crystal, space group, system, functional, remark, result
glassy 66.7TiO2-24GeO2-9.3Nb2O5 (mol%), -, -, r2SCAN+rVV10, a learned potential made the glass, mean Z*_Ge 4.04 e; mean Z*_Nb 6.12 e; mean Z*_O -2.41 e; mean Z*_Ti 5.10 e
YPt4Au8, I4/mmm, -, r2SCAN meta-GGA, -, resistivity–mean free path product along the worst axis 20.5 ×10⁻¹⁶ Ω m²
Zn2Sn2As3Sb, C2, -0.8% (001) biaxial strain, r2SCAN meta-GGA, -, cell parameter a 13.28 Å; cell length b 5.928 Å; lattice parameter c 6.013 Å; mass per unit volume 5.596 g cm⁻³; ⟨dNN⟩ 2.519 Å; shortest Zn–X distance (X in the first shell) 2.458 Å
ordered Mg3Al0.5Ga0.5, P4/mmm, -, r2SCAN meta-GGA, -, cell volume per atom 20 Å^3/atom
MgHf2Co2, P4/mbm, -, r2SCAN meta-GGA, -, EFG tensor eigenvalue Vzz for Mg 2.72 ×10²¹ V/m²; (Vxx − Vyy)/Vzz at the Mg site 0.00; magnitude of CQ(Mg) 13.1 MHz; Mg NQR frequency ν_NQR (highest line) 3.93 MHz; EFG tensor eigenvalue Vzz for Hf 15.3 ×10²¹ V/m²; (Vxx − Vyy)/Vzz at the Hf site 0.03
In2Ga3P3S3, Pmm2, T/K = 600, r2SCAN meta-GGA, -, median heat-carrier MFP 18 nm; median speed of heat-carrying phonons 2.1 km s⁻¹; median τph (heat carriers) 10 ps
La5Se4S, I4/mmm, -, DFT (PBEsol), -, cell volume per atom 27 Å^3/atom
Ba3SrU2O9, C2, -, r2SCAN+U, -, U–O nearest-neighbor distance 2.08 Å; Sr–O nearest-neighbor distance 2.45 Å; Ba–O nearest-neighbor distance 2.66 Å
C13H10N4Se5, C2, -, DD-RSH-CAM, "doubtful: the cells may differ in a second way, such as a distortion that only some of them made, so their differences needn't come from the stated change", calculated minimum direct band gap 1.966 eV
K6SnBr8, R-3, -, r2SCAN+rVV10, -, √⟨u²⟩ per Cartesian component for K at 0 K 0.068 Å; √⟨u²⟩ per Cartesian component for Sn at 0 K 0.046 Å; √⟨u²⟩ per Cartesian component for Br at 0 K 0.057 Å
NaMn2CrF8, Cmmm, -, r2SCAN+U, -, Js 0.99 T
CuAl5Se8, C2, -, r2SCAN+SOC, -, r2SCAN+SOC band gap 1.58 eV
Ba3Rh2MoO9, P63/mmc, -, r2SCAN shifted to the HSE06 gap, -, "calculated E_onset − Eg 0.08 eV; absorption threshold for vertical transitions at α = 10 μm⁻¹ 2.61 eV; direct absorption coefficient at 589 nm 0.00 per μm; ideal solar cell efficiency η (thickness L = 0.5 μm, direct absorption) 12.4 %"
MgAl4HfN6, Cm, -, "r2SCAN, for one domain at 0 K", -, magnitude of the longitudinal piezoelectric coefficient d33 along c 13.1 pC/N
Pd3Sn contact to AlP(001), -, -, r2SCAN with HSE06 band edges, this method failed its lab check, n-type barrier height 0.82 eV; p-type barrier height 1.44 eV
Cs2In2(Te4O10)(TeO3)2, P-1, at the r²SCAN equilibrium geometry, r2SCAN0, -, calculated Eg (direct) 5.42 eV